Compound; Space group; Theory; p-type doping limit above the VBM [eV]; n-type Fermi-level limit below the conduction band edge [eV]
orthorhombic Sr3As4; Fdd2, No. 43; r2SCAN+rVV10 with HSE06 band edges; -0.40; -0.55